Compound & Space group & Functional & Direction-averaged hole mass [m_0] \\
\hline
PdZr2Se2S2 & Pm & r2SCAN, averaged at 300 K & 0.77 \\